Formula  Space group  System  Functional  Maximum distance from N to its first-shell neighbors [angstrom]
triclinic C₇H₆FN₃O₄S₂  P1  -1.2% isotropic strain within the (001) plane  HSE06+D3  1.296